According to r2SCAN+rVV10, the Mg2GeO4 (100) surface in Fd-3m has a semilocal electron affinity χ = E_vac − EC of 5.02 eV and a surface semilocal ionization energy of 9.15 eV.